Computed values

We ran r2SCAN+rVV10 on orthorhombic Sb<sub>2</sub>Sr (space group Cmm2) and found that its mean Bader charge (Sr) is 1.38 e and its mean Bader charge (Sb) is -0.69 e.